Crystal	Space group	Method	Result
ZrOTe	P4/nmm	r²SCAN	unit cell volume 124.3 Å³; number of formula units Z 2; volume per atom 20.71 Å³
BeSbF5	Pnma	r2SCAN+rVV10	conventional cell volume 395.6 Å³; number of formula units Z 4; volume per atom 14.13 Å³